First-principles data

crystal; symmetry; case; functional; remark; result
orthorhombic O7 Sn2 Zn3; Cmc2₁; -; r2SCAN; -; "r.m.s. amplitude of vibration of oxygen parallel to the a axis at 298 K 0.089 angstrom; √⟨u_b²⟩ of O at 298 K 0.079 angstrom; O c-axis RMS displacement at 298 K 0.081 angstrom"
orthorhombic Cu1 In1 Te2; Pmn2₁; T = 300 K; r2SCAN+rVV10; -; "phonon thermal conductivity in the a direction inside one 100 nm grain 3.1 W m⁻¹ K⁻¹; intragranular κ_lat along the b axis (grain size 100 nm) 2.5 W m⁻¹ K⁻¹; lattice contribution to the thermal conductivity along c within one grain of size 100 nm 2.4 W m⁻¹ K⁻¹"
C15 HoIr₂; -; (100) facet, terminated by a half-occupied layer of Ir over Ho; r2SCAN; -; E_surf 2.2 J m-2
rhombohedral BiI₃; -; v_I; DD-RSH-CAM; further charges may be stable; "charge-state transition level (−1/+1) referenced to the VBM 2.01 eV; charge-state transition level (−1/+1) under the CBM 1.50 eV"
Fe2CoGa; F-43m; -; r2SCAN+D4; -; E_form -0.1 eV atom⁻¹
monoclinic La2 Mg1 O6 Zr1; P2₁/c; T = 600 K; r2SCAN; -; "lattice component of thermal conductivity (κ_l) 2.1 W m⁻¹ K⁻¹; isotopically pure lattice thermal conductivity 2.1 W m⁻¹ K⁻¹; phonon thermal conductivity κ_ph in grains of size 100 nm 1.7 W m⁻¹ K⁻¹; phonon thermal diffusivity 0.71 mm²/s; C_V per unit volume 2.95 MJ/(m³ K); heat-capacity-weighted anharmonic phonon linewidth as a percentage of frequency 6.4"
orthorhombic B4 Ir5 Sc2; Fmmm; -; r2SCAN; -; "density of states at the Fermi level with spin-orbit coupling 0.30 per eV per atom; atomization energy per atom with SOC 6.60 eV atom⁻¹"
triclinic C₁₂H₄₄N₄O₁₆P₄; P1̄; -; r2SCAN+rVV10; -; "avg. Bader charge (C) 0.25 e; avg. Bader charge (H) 0.23 e; avg. Bader charge (P) 3.85 e; avg. Bader charge (O) -1.49 e; avg. Bader charge (N) -1.10 e"
V4Ir2CN; P-3m1; -; r2SCAN; -; "shear modulus 165 GPa; Young's modulus E 418 GPa; Poisson's ratio σ 0.27; density ρ 11.3 g/cm^3; bulk modulus of elasticity 298 GPa; universal anisotropy 0.10"
BiRhTeO6; P-31c; holes; r2SCAN+SOC; The undoped crystal's own electrons and holes change the coefficient by 10 μV/K or more up to 10¹⁸ per cm³ at 900 K, and the second set's often at heavier doping and lower temperature too. Those values hang on the gap, and on giving electrons and holes the same relaxation time. r2SCAN usually makes a gap too narrow. HSE06 gives these bands a gap of 2.36 eV; "Seebeck coefficient α for a doping density of 1e+18/cm³ at 900 K 440 uV/K; Seebeck coefficient α for a doping density of 1e+19/cm³ at 900 K 573 uV/K; Seebeck coefficient α for a doping density of 1e+20/cm³ at 900 K 380 uV/K; Seebeck coefficient α for a doping density of 1e+21/cm³ at 900 K 188 uV/K"
triclinic Cd(CH₄N₂S)₂(SCN)₂·2H₂O; P1̄; -; r2SCAN+rVV10 shifted to the HSE06 gap; -; "refractive index n (λ → ∞) 1.83; optical permittivity ε_opt 3.36; refractive index at a wavelength of 589 nm 1.88; zero-frequency electronic birefringence Δn(0) 0.356; Δn at 589 nm 0.392; Abbe number 26"
monoclinic Ca1 Ge2 O7 Ti1; C2; -1% (001) biaxial strain; rigid-ion Morse (force field); -; "strain energy per atom 1.684 meV per atom; direction-averaged in-plane stress σ_ip (positive for tension) -2.132 GPa"
orthorhombic Ga3 Ge2 Mg8; Cmmm; -; r2SCAN; -; E_form -0.2 eV atom⁻¹
LaSc2ZrO; P4/mmm; -; r2SCAN; -; electron spin polarisation at ε_F -35 %
TiMoFeRu3GaGe; P4/nmm; double counting: fixed, bands: pbesol, kelvin: 600; PBEsol+DMFT at 600 K with a fixed double counting; -; spectral weight on magnetic ions normalised to the total at the poorer edge of the DMFT energy gap, assigned 0 if there is no gap or a broad band sets it 0.00 %
orthorhombic Ba1 N3 V1; Cmcm; -; HSE06; -; "theoretical smallest direct band-gap energy E_g,dir 0.34 eV; theoretical band gap with SOC 0.28 eV; theoretical direct band gap with SOC 0.34 eV"
orthorhombic Cs2 Mn1 Sn1 Te4; Fddd; -; r2SCAN+rVV10; -; separation of the two highest valence bands in the VBM spin channel 0.00 eV
monoclinic C1 Nb4 O8 Sr2 Ta1; C2; dopants far apart; HISS; -; average DOS within approximately ±0.4 eV of the Fermi level 0.116 states/eV per atom
rhombohedral Au1 O2 Y1; R3̄m; holes; HSE06+SOC; -; "Seebeck coefficient α for a doping density of 1e+18/cm³ at 600 K 810 uV/K; Seebeck coefficient α for a doping density of 1e+19/cm³ at 600 K 612 uV/K; Seebeck coefficient α for a doping density of 1e+20/cm³ at 600 K 414 uV/K; Seebeck coefficient α for a doping density of 1e+21/cm³ at 600 K 218 uV/K"
rhombohedral In1 O13 Pb4 Sb3; R3m; -; HSE06; -; theoretical bandgap 2.4 eV
orthorhombic Ga1 P3 Sr3; Cmce; (201) facet, terminated by Sr over P, Sr, P, Ga, Sr, P and Sr; r2SCAN+rVV10; -; mean in-plane tensile surface stress 0.6 N/m
LiZnPO4; Pna21; (100) surface, ending in LiZnO2 over O, from the bulk band edges; HSE06; -; surface electron affinity (EA) 1.8 eV
rhombohedral Li1 Ni2 O6 Te1; R3; -; HSE06; -; "theoretical smallest direct band-gap energy E_g,dir 2.40 eV; theoretical band gap with SOC 2.28 eV"
triclinic B6 Ba2 O12 Zn1; P1̄; -; r2SCAN; -; r2SCAN-calculated gap in the absence of spin-orbit effects 4.84 eV
cubic Ga12 Lu4 Pd1; Im3̄m; -; r2SCAN; -; maximum phonon energy 27 meV
Ti2Nb3Mo2; C2/m; -; r2SCAN; -; incompressibility 173 GPa
orthorhombic Ca1 Ge3 Ni1; Cmmm; -; r2SCAN; -; "EFG V_zz (Ca) -0.72 ×10²¹ V/m²; (V_xx − V_yy)/V_zz at the Ca site 0.77; modulus of the calcium nuclear quadrupole coupling e²Qq/h 0.706 MHz; highest Ca NQR frequency 0.142 MHz; EFG V_zz (Ni) -4.55 ×10²¹ V/m²; (V_xx − V_yy)/V_zz at the Ni site 0.35"
I-42d CuGaTe2(110) on P213 ZrOS(110); -; -; r2SCAN+rVV10; -; "work of separation (WoS) 0.972 J m-2; smallest cross-interface atomic separation 2.24 angstrom; interface dipole (ID) 0.111 eV"
cubic Au1 Mn2 Se4; Fd3̄m; -; r2SCAN; -; "saturation magnetization 0.53 T; electron spin polarisation at ε_F 93 %"
monoclinic Ba3 Mo1 O9 Zr2; C2/m; -; r2SCAN+U and HSE06; -; static relative permittivity 37
LiClO2; P42/ncm; -; r2SCAN+rVV10; -; "avg. Bader charge (Li) 0.90 e; avg. Bader charge (Cl) 0.99 e; avg. Bader charge (O) -0.94 e"
1L-WSe₂/1L-HfSe₂; -; -; HSE06 with r2SCAN's spin-orbit shift; -; "theoretical band gap of HfSe₂ 1.13 eV; theoretical band gap of WSe₂ 1.72 eV"